{"formula": "Cs2CaZnBi2 intermetallic", "sg": "Ibam", "xc": "r2SCAN+rVV10", "field gradient Vzz (Bi) [×10²¹ V/m²]": -38.9, "field gradient's asymmetry (Bi)": 0.33, "quadrupole coupling size (Bi) [MHz]": 397, "highest NQR line (Bi) [MHz]": 65.5}
{"formula": "C16H6O10V2", "sg": "I4122", "xc": "r2SCAN+rVV10", "field gradient Vzz (V) [×10²¹ V/m²]": 2.43, "field gradient's asymmetry (V)": 0.48, "quadrupole coupling size (V) [MHz]": 3.06, "highest NQR line (V) [MHz]": 0.639}
{"formula": "HfRhCu intermetallic", "sg": "Cmcm", "xc": "r2SCAN", "field gradient Vzz (Cu) [×10²¹ V/m²]": 5.15, "field gradient's asymmetry (Cu)": 0.02, "quadrupole coupling size (Cu) [MHz]": 27.4, "highest NQR line (Cu) [MHz]": 13.7}
{"formula": "Nb3PoAt7", "sg": "P3m1", "xc": "r2SCAN+rVV10", "field gradient Vzz (Nb) [×10²¹ V/m²]": -8.75, "field gradient's asymmetry (Nb)": 0.03, "quadrupole coupling size (Nb) [MHz]": 67.7, "highest NQR line (Nb) [MHz]": 11.3, "field gradient Vzz (Po) [×10²¹ V/m²]": -3.06, "field gradient's asymmetry (Po)": 0.00}
{"formula": "In3Se (indium selenide)", "sg": "Imm2", "xc": "r2SCAN+rVV10", "field gradient Vzz (Se) [×10²¹ V/m²]": 8.53, "field gradient's asymmetry (Se)": 0.76}
{"formula": "Cu4AuZn4 intermetallic", "sg": "I4/mmm", "xc": "r2SCAN", "field gradient Vzz (Cu) [×10²¹ V/m²]": 1.73, "field gradient's asymmetry (Cu)": 0.69, "quadrupole coupling size (Cu) [MHz]": 9.20, "highest NQR line (Cu) [MHz]": 4.95, "field gradient Vzz (Zn) [×10²¹ V/m²]": -1.18, "field gradient's asymmetry (Zn)": 0.84}
{"formula": "La4NS3", "sg": "I4/mmm", "xc": "r2SCAN", "field gradient Vzz (N) [×10²¹ V/m²]": -3.48, "field gradient's asymmetry (N)": 0.00, "quadrupole coupling size (N) [MHz]": 1.72, "highest NQR line (N) [MHz]": 1.29}
{"formula": "Sr2GaBi5 intermetallic", "sg": "I4mm", "xc": "r2SCAN+rVV10", "field gradient Vzz (Sr) [×10²¹ V/m²]": -1.84, "field gradient's asymmetry (Sr)": 0.87, "quadrupole coupling size (Sr) [MHz]": 13.6, "highest NQR line (Sr) [MHz]": 2.12, "field gradient Vzz (Ga) [×10²¹ V/m²]": 1.45, "field gradient's asymmetry (Ga)": 0.00}
{"formula": "MnGa2Se2S2", "sg": "C2", "xc": "r2SCAN", "field gradient Vzz (Mn) [×10²¹ V/m²]": -2.39, "field gradient's asymmetry (Mn)": 0.48, "quadrupole coupling size (Mn) [MHz]": 19.1, "highest NQR line (Mn) [MHz]": 5.50, "field gradient Vzz (Se) [×10²¹ V/m²]": -20.5, "field gradient's asymmetry (Se)": 0.71}
{"formula": "PbTiTeO6", "sg": "P-31c", "xc": "r2SCAN", "field gradient Vzz (Pb) [×10²¹ V/m²]": -8.25, "field gradient's asymmetry (Pb)": 0.00, "field gradient Vzz (Ti) [×10²¹ V/m²]": 1.74, "field gradient's asymmetry (Ti)": 0.00, "quadrupole coupling size (Ti) [MHz]": 10.4, "highest NQR line (Ti) [MHz]": 2.22}
{"formula": "Hf2TiPt4Sb4 (hafnium titanium platinum antimonide)", "sg": "I-42m", "xc": "r2SCAN", "field gradient Vzz (Hf) [×10²¹ V/m²]": -1.12, "field gradient's asymmetry (Hf)": 0.00, "quadrupole coupling size (Hf) [MHz]": 91.3, "highest NQR line (Hf) [MHz]": 19.6, "field gradient Vzz (Ti) [×10²¹ V/m²]": -1.27, "field gradient's asymmetry (Ti)": 0.00}
{"formula": "Hf2ZrNi4P4 (hafnium zirconium nickel phosphide)", "sg": "Pm", "xc": "r2SCAN", "field gradient Vzz (Zr) [×10²¹ V/m²]": 6.18, "field gradient's asymmetry (Zr)": 0.83, "quadrupole coupling size (Zr) [MHz]": 26.3, "highest NQR line (Zr) [MHz]": 7.15}
{"formula": "NaLiFe2Si4O12", "sg": "C2", "xc": "r2SCAN+U", "field gradient Vzz (Na) [×10²¹ V/m²]": 1.46, "field gradient's asymmetry (Na)": 0.12, "quadrupole coupling size (Na) [MHz]": 3.67, "highest NQR line (Na) [MHz]": 1.84, "field gradient Vzz (Li) [×10²¹ V/m²]": -0.069, "field gradient's asymmetry (Li)": 0.09}
{"formula": "MoRh6Ga", "sg": "P4/mmm", "xc": "r2SCAN", "field gradient Vzz (Mo) [×10²¹ V/m²]": 0.78, "field gradient's asymmetry (Mo)": 0.00, "quadrupole coupling size (Mo) [MHz]": 0.412, "highest NQR line (Mo) [MHz]": 0.124, "field gradient Vzz (Ga) [×10²¹ V/m²]": 1.05, "field gradient's asymmetry (Ga)": 0.00}
{"formula": "MgWF6 (magnesium tungsten fluoride)", "sg": "R-3", "xc": "r2SCAN+U", "field gradient Vzz (F) [×10²¹ V/m²]": 10.0, "field gradient's asymmetry (F)": 0.22}
{"formula": "ZrNi5Si (zirconium nickel silicide)", "sg": "P4/mmm", "xc": "r2SCAN", "field gradient Vzz (Zr) [×10²¹ V/m²]": 1.80, "field gradient's asymmetry (Zr)": 0.00, "quadrupole coupling size (Zr) [MHz]": 7.66, "highest NQR line (Zr) [MHz]": 2.30, "field gradient Vzz (Si) [×10²¹ V/m²]": 1.62, "field gradient's asymmetry (Si)": 0.00}
{"formula": "YAlS3 (yttrium aluminum sulfide)", "sg": "R-3", "xc": "r2SCAN", "field gradient Vzz (S) [×10²¹ V/m²]": -5.58, "field gradient's asymmetry (S)": 0.61, "quadrupole coupling size (S) [MHz]": 9.36, "highest NQR line (S) [MHz]": 4.96}
{"formula": "Pd4AuSn", "sg": "C2/m", "xc": "r2SCAN", "field gradient Vzz (Sn) [×10²¹ V/m²]": 7.81, "field gradient's asymmetry (Sn)": 0.34}
{"formula": "FeV4O12 (iron vanadium oxide)", "sg": "P1", "xc": "r2SCAN+U", "field gradient Vzz (Fe) [×10²¹ V/m²]": 2.24, "field gradient's asymmetry (Fe)": 0.77}
{"formula": "Au5ZnBi", "sg": "P4/mmm", "xc": "r2SCAN", "field gradient Vzz (Zn) [×10²¹ V/m²]": -0.31, "field gradient's asymmetry (Zn)": 0.00, "quadrupole coupling size (Zn) [MHz]": 0.900, "highest NQR line (Zn) [MHz]": 0.270, "field gradient Vzz (Bi) [×10²¹ V/m²]": 12.9, "field gradient's asymmetry (Bi)": 0.00}
{"formula": "Ba6PtAu2P (barium platinum gold phosphide)", "sg": "R3", "xc": "r2SCAN", "field gradient Vzz (P) [×10²¹ V/m²]": -0.70, "field gradient's asymmetry (P)": 0.00}
{"formula": "Ba3Au2Ga2 intermetallic", "sg": "Immm", "xc": "r2SCAN", "field gradient Vzz (Ga) [×10²¹ V/m²]": -1.43, "field gradient's asymmetry (Ga)": 0.16, "quadrupole coupling size (Ga) [MHz]": 5.92, "highest NQR line (Ga) [MHz]": 2.97}
{"formula": "FeNiSn4 intermetallic", "sg": "P4/mcc", "xc": "r2SCAN", "field gradient Vzz (Sn) [×10²¹ V/m²]": -9.78, "field gradient's asymmetry (Sn)": 0.21}
{"formula": "NiRh2S2 (nickel rhodium sulfide)", "sg": "Ibam", "xc": "r2SCAN", "field gradient Vzz (Ni) [×10²¹ V/m²]": 3.07, "field gradient's asymmetry (Ni)": 0.76, "quadrupole coupling size (Ni) [MHz]": 12.0, "highest NQR line (Ni) [MHz]": 6.58, "field gradient Vzz (Rh) [×10²¹ V/m²]": -5.27, "field gradient's asymmetry (Rh)": 0.96}
{"formula": "La3CuSnS7 (lanthanum copper tin sulfide)", "sg": "P63", "xc": "r2SCAN", "field gradient Vzz (La) [×10²¹ V/m²]": 9.22, "field gradient's asymmetry (La)": 0.96, "quadrupole coupling size (La) [MHz]": 45.9, "highest NQR line (La) [MHz]": 8.86, "field gradient Vzz (Cu) [×10²¹ V/m²]": 7.92, "field gradient's asymmetry (Cu)": 0.00}
{"formula": "Mg5Zn12Ga2 intermetallic", "sg": "C2/m", "xc": "r2SCAN", "field gradient Vzz (Ga) [×10²¹ V/m²]": -1.97, "field gradient's asymmetry (Ga)": 0.61, "quadrupole coupling size (Ga) [MHz]": 8.15, "highest NQR line (Ga) [MHz]": 4.32}
{"formula": "Rh2SbAs", "sg": "P21/m", "xc": "r2SCAN", "field gradient Vzz (Sb) [×10²¹ V/m²]": 13.8, "field gradient's asymmetry (Sb)": 0.80, "quadrupole coupling size (Sb) [MHz]": 181, "highest NQR line (Sb) [MHz]": 49.5, "field gradient Vzz (As) [×10²¹ V/m²]": 8.28, "field gradient's asymmetry (As)": 0.90}
{"formula": "SrNiPdIn5 intermetallic", "sg": "Imm2", "xc": "r2SCAN", "field gradient Vzz (Sr) [×10²¹ V/m²]": 4.44, "field gradient's asymmetry (Sr)": 0.01, "quadrupole coupling size (Sr) [MHz]": 32.7, "highest NQR line (Sr) [MHz]": 5.46, "field gradient Vzz (Ni) [×10²¹ V/m²]": -0.64, "field gradient's asymmetry (Ni)": 0.78}
{"formula": "Zr3S", "sg": "I-4", "xc": "r2SCAN", "field gradient Vzz (S) [×10²¹ V/m²]": 1.61, "field gradient's asymmetry (S)": 0.75, "quadrupole coupling size (S) [MHz]": 2.70, "highest NQR line (S) [MHz]": 1.47}
{"formula": "La4IrSn intermetallic", "sg": "C2/c", "xc": "r2SCAN", "field gradient Vzz (Sn) [×10²¹ V/m²]": 5.56, "field gradient's asymmetry (Sn)": 0.13}
{"formula": "Sc2ZnB2 (scandium zinc boride)", "sg": "Cmmm", "xc": "r2SCAN", "field gradient Vzz (Sc) [×10²¹ V/m²]": -0.92, "field gradient's asymmetry (Sc)": 0.31, "quadrupole coupling size (Sc) [MHz]": 4.88, "highest NQR line (Sc) [MHz]": 1.03, "field gradient Vzz (Zn) [×10²¹ V/m²]": -1.39, "field gradient's asymmetry (Zn)": 0.13}
{"formula": "Ra2SrN2", "sg": "P-3m1", "xc": "r2SCAN+rVV10", "field gradient Vzz (Ra) [×10²¹ V/m²]": 19.6, "field gradient's asymmetry (Ra)": 0.00, "field gradient Vzz (Sr) [×10²¹ V/m²]": 0.07, "field gradient's asymmetry (Sr)": 0.00, "quadrupole coupling size (Sr) [MHz]": 0.550, "highest NQR line (Sr) [MHz]": 0.092}